At the a dielectric-dependent hybrid + SOC level, LaInO3/SrHfO3 on SrHfO3(001) shows a hole barrier from the first layer into the second of 0.635 eV, a calculated first layer's gap of 4.844 eV and a calculated second layer's gap of 6.437 eV.
At the r²SCAN+rVV10 with HSE06 band edges level, Rb₂S (110) with an YNiSb (110) overlayer shows a valence offset (film less substrate) of 2.75 eV and a conduction offset (film less substrate) of 0.187 eV.